{"compound": "Ba₂NpHfO₆", "space_group": "C2/m, no. 12", "method": "HSE06", "computed band gap [eV]": 3.74}